Computed values

AgFeSi2O6 (space group C2/c) was studied in r²SCAN+U shifted to the HSE06 gap, where its refractive index at long wavelengths equals 1.85, its electronic permittivity equals 3.43, its refractive index at 589 nm equals 1.90, its birefringence at long wavelengths equals 0.034, its birefringence at 589 nm equals 0.041 and its Abbe number equals 24. Within DFT-LDA, PrNdSb4 (space group C2/m) is found to have a volume of 27.9 Å³ per atom. NpLa3P2N8 (space group P-3m1) was studied in r2SCAN meta-GGA, where its mean electron effective mass equals 3.70 electron masses. orthorhombic antiperovskite Ba3GeO was studied in r²SCAN+SOC (remark: The undoped crystal's own electrons and holes change the coefficient by 10 μV/K or more up to 10¹⁹ per cm³ at 600 K and up to 10²⁰ at 900 K, and the second set's often at heavier doping and lower temperature too. Those values hang on the gap, and on giving electrons and holes the same relaxation time. r2SCAN usually makes a gap too narrow. HSE06 gives these bands a gap of 0.57 eV), where its undoped conductivity over relaxation time (a, 300 K) equals 0.00033 ×10¹⁸ per Ω m s, its undoped conductivity over relaxation time (a, 600 K) equals 0.078 ×10¹⁸ per Ω m s, its undoped conductivity over relaxation time (a, 900 K) equals 0.66 ×10¹⁸ per Ω m s, its undoped conductivity over relaxation time (b, 300 K) equals 0.00056 ×10¹⁸ per Ω m s, its undoped conductivity over relaxation time (b, 600 K) equals 0.11 ×10¹⁸ per Ω m s and its undoped conductivity over relaxation time (b, 900 K) equals 0.78 ×10¹⁸ per Ω m s. yttrium carbide (Y3C) (space group R-3m) was studied in r2SCAN meta-GGA, where its resistivity times mean free path, ρλ (in the basal plane) equals 21.21 10⁻¹⁶ Ω m² and its resistivity times mean free path, ρλ (along c) equals 23.17 10⁻¹⁶ Ω m². the Ag-In-Sn compound Ag5InSn2 (space group I4/mmm) was studied in r2SCAN meta-GGA, where its volume equals 19.9 Å³ per atom. Within r2SCAN meta-GGA, LaRhSn (space group P-62m) is found to have a highest phonon energy of 24 meV. amorphous Ge20Sb11Te69 was studied in r²SCAN+rVV10 (remark: a learned potential made the glass), where its density equals 5.592 g/cm³, its Young's modulus equals 22.377 GPa, its mean coordination equals 2.613, its mean bond length equals 2.756 Å and its formation energy equals 0.045 eV/atom. SbAs3 (space group Pmmn) was studied in r2SCAN meta-GGA, where its colour CIELAB (L*) equals 82, its colour CIELAB (a*) equals 1, its colour CIELAB (b*) equals -3 and its colour CIELAB (C*) equals 3. Within r2SCAN meta-GGA, HfZr2Ni2Pd2Sb4 (space group Pm) is found to have an elastic constant (C44) of 46.0 GPa, an elastic constant (C66) of 46.7 GPa and an elastic constant (C46) of -2.7 GPa. Within vdW-DF2, C15 LuFe2 (space group Fd-3m) is found to have a formation energy of -0.19 eV per atom. Within HSE06 hybrid DFT, calcium copper oxide (CaCu2O3) (space group Pmmn) is found to have a calculated band gap of 0.00 eV. Within r2SCAN meta-GGA, the Ca-Mg-Pt compound CaMg5Pt2 (space group Immm) (remark: metallic, and in good metals electrons carry most of the heat) is found to have a bulk over shear modulus of 2.26, a longitudinal sound speed of 4.05 km/s, a transverse sound speed of 2.14 km/s, a mean sound speed of 2.39 km/s, a Debye temperature of 255 K and a minimum lattice thermal conductivity of 0.60 W/(m K). the Ti-Nb-Pt compound Ti4Nb4Pt (space group Fmmm) was studied in r2SCAN meta-GGA, where its nearest neighbours (Nb–Nb) equals 2.74 Å, its nearest neighbours (Ti–Pt) equals 2.75 Å and its nearest neighbours (Ti–Nb) equals 2.79 Å. Ca2Rh5B2Bi (space group P4/mbm) was studied in r2SCAN meta-GGA, where its field gradient Vzz (Ca) equals 2.75 ×10²¹ V/m², its field gradient's asymmetry (Ca) equals 0.86, its quadrupole coupling size (Ca) equals 2.72 MHz, its highest NQR line (Ca) equals 0.536 MHz, its field gradient Vzz (B) equals -0.58 ×10²¹ V/m² and its field gradient's asymmetry (B) equals 0.92. Within r2SCAN meta-GGA, Mo3P (space group I-42m) is found to have a resistivity at 300 K (a) of 170 μΩ cm and a resistivity at 300 K (c) of 120 μΩ cm. Within r²SCAN+rVV10, double perovskite Cs2NaScCl6 (space group Fm-3m) is found to have an electron density of states mass of 14 m_e, an effective density of conduction states at 300 K of 1.3e+21 per cm³, a distance to the next conduction band of 0.00 eV, a hole mass of 2.3 m_e, a hole density of states mass of 8.6 m_e and an effective density of valence states at 300 K of 6.3e+20 per cm³. Within r²SCAN+rVV10 with HSE06 band edges, orthorhombic FeP2(101) deposited on cubic CdS(100) is found to have a valence offset (film less substrate) of 0.61 eV and a conduction offset (film less substrate) of 0.11 eV. Within r2SCAN meta-GGA, CaCo2In3 (space group Cmcm) is found to have a quadrupole coupling size (Co) of 13.3 MHz and a highest NQR line (Co) of 2.81 MHz. A small electron polaron in sodium copper hydride (Na2CuH3) (space group Cmce) was studied in r2SCAN meta-GGA (remark: no self-trapped carrier was found), where its trapping energy equals 0.00 eV. Within r2SCAN meta-GGA, titanium copper antimonide (TiCuSb) (space group I4/mmm) is found to have a resistivity times mean free path along worst axis of 30.2 ×10⁻¹⁶ Ω m². BaSiOSe2 (space group P212121) was studied in r2SCAN meta-GGA, where its volume equals 25.4 Å³ per atom. the Sc-Zr-Sn compound ScZr2Sn2 (space group P4/mbm) was studied in r2SCAN meta-GGA, where its states at Fermi level with spin-orbit coupling equals 0.56 per eV per atom. Within r2SCAN meta-GGA, the Mg-Au-Ga compound Mg8Au2Ga (space group C2/m) is found to have a states at Fermi level with spin-orbit coupling of 0.30 per eV per atom.